crystal; symmetry; system; method; theoretical smallest direct gap [eV]
ordered Rb0.25K0.75NaS; I4mm; +1.8% shear, axes [100] and [001]; DFT (PBEsol); 2.470
C3H3BrN2O3; P2_1/m; at 2 GPa; GAM; 2.944